crystal; space group; method; cell volume V (hexagonal axes) [Å³]; number of formula units Z
Rb3(B12H12)Cl; R-3m; DFT (r2SCAN); 994.6; 3